First-principles data

Crystal	Symmetry	Method	net spin moment [μB per atom]
monoclinic gallium(III) telluride (Ga2Te3)	Cc	PBE	0.00